Calculations on KNaMg2Ge4O10F2 (C2/m) with DFT (r2SCAN) yield a formation energy of -2.35 eV/atom.